DFT results

MACE-MPA-0 (machine-learned potential) gives Zr3Si3N8 [R3, rhombohedral] a unit cell volume (hexagonal axes) of 500.6 Å³ and a number of formula units Z of 3. HSE06 gives LaAuAl [C2/m] a unit cell volume (12 atoms) of 304.5 Å³ and a volume per atom of 25.37 Å³. r2SCAN+rVV10 predicts that LaAgTiO4 [P4/nmm] has a unit cell volume (Z = 2) of 184.5 Å³. r2SCAN predicts that GaTlP2S7 [C2, monoclinic] has a unit cell volume of 528.9 Å³ and a number of atoms in the cell of 22.